compound; symmetry; system; method; remark; result
BiPtTe; P213; -; r²SCAN+rVV10; -; "permittivity at 633 nm (ε1) 5.1; permittivity at 633 nm (ε2) 25"
Al4CON2; I-42m; (1 0 1) facet, top layer a half layer of O, then Al, from the bulk band edges; r2SCAN; -; surface ionization energy 5.46 eV
Ba2Zr6O13; C2/m; -; r2SCAN; -; "elastic constant (C11) 144 GPa; elastic constant (C12) 75.9 GPa; elastic constant (C13) 89.3 GPa; elastic constant (C22) 274 GPa; elastic constant (C23) 72.3 GPa; elastic constant (C33) 219 GPa"
GaAl3N4; Cm; at 600 K; r2SCAN; -; "frequency below which heat is carried (50%) 114 cm-1; frequency below which heat is carried (90%) 333 cm-1"
RaGd2PdO5; P4/mbm; -; HSE06; -; "calculated least direct gap 3.96 eV; calculated band gap with spin-orbit coupling 3.84 eV"
NaGaSn2F8; P-1; -; r²SCAN shifted to the HSE06 gap; -; "onset of direct absorption at 1 per μm 4.40 eV; calculated onset above band gap 0.17 eV; onset of direct absorption at 10 per μm 4.52 eV; direct absorption at 589 nm 0.00 per μm; efficiency of an ideal solar cell 0.5 μm thick by direct absorption 0.0 %"
ScNiGa2; Cmcm; -; r2SCAN; -; "interband ε2 (3 eV) 13; interband ε2 (5 eV) 9.3"
CaMg2Se3; I4/mmm; (110) surface; r²SCAN+rVV10; -; surface energy 0.47 J/m2
Ba3RhN3; P63/m; -; r2SCAN; -; "mean Bader basin volume (Ba) 29.1 Å³; mean Bader basin volume (Rh) 20.1 Å³; mean Bader basin volume (N) 17.0 Å³"
Y3CoAl3Sn2; P-62m; -; r2SCAN; -; "states at the Fermi level per eV per atom of its element (Y 4d) 0.47; states at the Fermi level per eV per atom of its element (Co 3d) 0.60; states at the Fermi level per eV per atom of its element (Al 3p) 0.15; states at the Fermi level per eV per atom of its element (Sn 5s) 0.009; states at the Fermi level per eV per atom of its element (Sn 5p) 0.11"
Nb5VSb2; P-4m2; -; r2SCAN; -; "states at the Fermi level per eV per atom of its element (Nb 4d) 0.39; states at the Fermi level per eV per atom of its element (V 3d) 0.80; states at the Fermi level per eV per atom of its element (Sb 5s) 0.005; states at the Fermi level per eV per atom of its element (Sb 5p) 0.026"
Li5TaO5; C2/m; F on O's site, site 4i at 0.16 0 0.82; r²SCAN with HSE06 band edges; further charges may be stable; "zero phonon line (hole capture at charge 0) 4.48 eV; relaxation energy (hole capture at charge 0) 1.04 eV; mean phonon energy (hole capture at charge 0) 91 meV; lower bound on the Huang Rhys factor (hole capture at charge 0) 11.4; classical barrier to nonradiative capture (hole capture at charge 0) 2.87 eV; emission peak if radiative (hole capture at charge 0) 3.45 eV"
Pd7ZnBi2As2; C2/m; -; r2SCAN; -; "quadrupole coupling size (As) 48.9 MHz; highest NQR line (As) 24.5 MHz"
cubic ScPt3(111) on hexagonal tungsten carbide (11-20); -; -; r²SCAN+rVV10; -; "work of separation 4.83 J/m²; shortest distance across 2.20 Å; contact potential 0.0347 eV"
ordered Cu2Cd0.5Zn0.5O4; I-4m2; -; r2SCAN; -; lattice thermal conductivity in its best direction at 300 K by the Boltzmann equation in r2SCAN 17.95 W/(m K)
Cs2NiPd3F12; C2/m; -; r²SCAN+U; -; "energy above hull 22 meV/atom; density 4.80 g/cm³"
Ba6TeSe2S3; C2/m; (100) surface, ending in Ba over BaSeS, from the bulk band edges; r²SCAN+rVV10; -; surface electron affinity 2.13 eV
Cs2V5O13; I4mm; -; r²SCAN+U; -; "nearest neighbours (V–O) 1.59 Å; nearest neighbours (Cs–O) 3.15 Å"
Al3CrO6; Pc; -; r²SCAN+U shifted to the HSE06 gap; -; "refractive index at long wavelengths 1.84; electronic permittivity 3.37; refractive index at 589 nm 1.86; birefringence at long wavelengths 0.020; birefringence at 589 nm 0.024; Abbe number 54"
MgZr2Pd3; P4/mmm; -; r2SCAN; -; "interband ε2 (0.5 eV) 116; interband ε2 (0.75 eV) 47; interband ε2 (1 eV) 29; interband ε2 (1.25 eV) 22; interband ε2 (1.5 eV) 15; interband ε2 (2 eV) 9.2"
antiperovskite Co3InN; -; -; LDA; -; volume 10.6 Å³/atom
Ag2CuPTe4; I-4; -; HSEsol; -; formation energy -0.05 eV/atom
NiZnSb2; P-3m1; -; r2SCAN; -; "interband ε2 (0.5 eV) 41; interband ε2 (0.75 eV) 67; interband ε2 (1 eV) 53; interband ε2 (1.25 eV) 47; interband ε2 (1.5 eV) 48; interband ε2 (2 eV) 20"
Ti3CoC; Cmcm; -; r2SCAN; metallic, and in good metals electrons carry most of the heat; "bulk over shear modulus 1.88; longitudinal sound speed 7.31 km/s; transverse sound speed 4.08 km/s; mean sound speed 4.54 km/s; Debye temperature 574 K; minimum lattice thermal conductivity 1.6 W/(m K)"
ScHf4Ti; Amm2; -2.4% biaxial strain in the (100) plane; r2SCAN; without LO-TO splitting; highest zone-center phonon 243 cm-1
half-Heusler MgAuSn; -; (2 1 1) facet; r²SCAN+rVV10; -; surface energy 1.14 J/m2
CaPt6Ga4; P-6m2; -; r2SCAN; -; "tensile strain at the peak stress 28 %; ideal tensile strength along c 20.2 GPa"
ScHf2Co3; P4/mmm; -; r2SCAN; -; "quadrupole coupling size (Hf) 166 MHz; highest NQR line (Hf) 35.6 MHz"
Sc5Zr4N10; C2/m; -; r2SCAN; -; "permittivity at 633 nm (ε1) 8.8; permittivity at 633 nm (ε2) 1.5"
C6H14N4; C2/c; -; derived from diffusion Monte Carlo on cohesion (with LDA's fixed nodes) and from the RPA on formation and cohesion (on r²SCAN's orbitals); -; shortfall of the RPA's cohesive energy 0.20 eV per atom
Sr2Au6Si; Fm-3m; -; r2SCAN; -; "absorption of a small sphere in water (400 to 700 nm) 22 μm²/μm³; absorption of a small sphere in water (700 to 1350 nm) 4.6 μm²/μm³"
Bi3O4Cl; C2/c; -; r2SCAN; -; "electrons per atom (filled shells, Bi 6s) 1.7; band centre from the valence band top (filled shells, Bi 6s) -8.10 eV; electrons per atom (filled shells, Bi 6p) 1.4; band centre from the valence band top (filled shells, Bi 6p) -3.34 eV; electrons per atom (filled shells, O 2p) 5.0; band centre from the valence band top (filled shells, O 2p) -2.39 eV"